First-principles data

We ran GGA-PBEsol on ordered Mg₀.₄Cd₀.₂Zn₀.₄O (space group R3m) (remark: doubtful) and found that its mean electronic relative permittivity is 4.548, its mean lattice thermal conductivity at 300 K is 15.94 W/(m K), its lattice thermal conductivity across the c axis at 300 K is 21.17 W/(m K), its lattice thermal conductivity along the c axis at 300 K is 5.474 W/(m K), its mean lattice thermal conductivity at 300 K with a single isotope of each element is 16.86 W/(m K) and its long-wavelength refractive index (mean over directions) is 2.133.

When strontium calcium magnesium oxide (SrCa₂MgO₄) (space group Cmmm) is calculated with HLE16, the mean electronic relative permittivity is 3.282 and the long-wavelength refractive index (mean over directions) is 1.812.